Within r²SCAN, Pb4SnTe5 [I4/mmm] is found to have a cell volume V of 688.1 Å³ and a number of atoms in the cell of 20. Zn4CdTe5 [I-4m2] was studied in PBEsol, where its volume of the unit cell equals 582.6 Å³, its number of formula units Z equals 2 and its volume per atom equals 29.13 Å³. Within r²SCAN, HgBaSe2 [Pmc21] is found to have a unit cell volume (Z = 4) of 508.8 Å³. Within GFN1-xTB (tight binding), AlGa3PAs3 [Pmm2] is found to have a volume of the conventional unit cell of 184.5 Å³ and a number of formula units Z of 1. CuHfGeAs [P4/nmm] was studied in r²SCAN, where its volume of the conventional unit cell equals 130.8 Å³, its number of atoms in the cell equals 8 and its volume per atom equals 16.35 Å³. Within GFN1-xTB (tight binding), TiS2 [P-3m1] (remark: doubtful: it relaxed to a cell whose proportions differ from the given one's by over 8%) is found to have a volume of the conventional unit cell (Z = 1) of 51.95 Å³. Ir6AgPt [P4/mmm] was studied in PBEsol, where its cell volume (Z = 1) equals 115.6 Å³. Within PBEsol, hcp Re [P63/mmc] is found to have a unit cell volume of 29.12 Å³ and a number of atoms in the cell of 2. NbF5 [C2/m] was studied in HSEsol (remark: it relaxed far from the starting structure), where its cell volume V equals 834.7 Å³ and its number of atoms in the cell equals 48. Within MACE-MPA-0 (machine-learned potential), CrTa3Hf2C6 [Cm] is found to have a cell volume of 269.2 Å³ and a number of atoms in the cell of 24. V3Mo [Fm-3m] was studied in r²SCAN, where its volume of the unit cell (Z = 4) equals 221.4 Å³ and its volume per atom equals 13.84 Å³. FeMnSe2 [Ibam] was studied in r²SCAN, where its unit cell volume (16 atoms) equals 380.5 Å³ and its volume per atom equals 23.78 Å³.